DFT results

V2CuZn [No. 51] by DFT-r2SCAN -> cell volume per atom 13 Å3/atom
PbZrBr6 [No. 12] by r²SCAN+rVV10 -> cell volume per atom 33 Å3/atom
BaSrZn4O6 [No. 12] by MACE-MPA-0+D3(BJ) (machine-learned potential) -> cell volume per atom 13 Å3/atom
NaH3Se2O6 [P21/c] by BEEF-vdW -> cell volume per atom 14 Å3/atom
YMnF7 [No. 14] by r²SCAN+U -> cell volume per atom 13 Å3/atom
Li3Ti5Co3Ni2Ge5 [No. 119] by DFT-r2SCAN -> cell volume per atom 13 Å3/atom
Ga2In2P3As [No. 35], P1 order by DFT-r2SCAN -> cell volume per atom 24 Å3/atom
Ga2SeS2 [No. 8] by DFT-PBEsol -> cell volume per atom 24 Å3/atom
DyInI3Br [P-1] by r²SCAN+rVV10 -> cell volume per atom 40 Å3/atom
NiRh2O4 [Fd-3m] by DFT-HSE06 -> cell volume per atom 11 Å3/atom
Ge6SnSi3C6 [No. 6] by PET-OMat-S+D3(BJ) (machine-learned potential) -> cell volume per atom 14 Å3/atom
AgHg2GaTe4 [No. 121] by r²SCAN+rVV10 -> cell volume per atom 32 Å3/atom
LiPaAsO [No. 129] by DFT-r2SCAN -> cell volume per atom 17 Å3/atom
Mg3Pt2Al4 [No. 12] by SevenNet-0 (machine-learned potential) -> cell volume per atom 17 Å3/atom
In2GaAl2Sb5 [No. 119] by PET-MAD-S 1.6 (machine-learned potential) -> cell volume per atom 32 Å3/atom
IrSbP [No. 14], +1.5% biaxial strain in the (001) plane by DFT-r2SCAN -> cell volume per atom 19 Å3/atom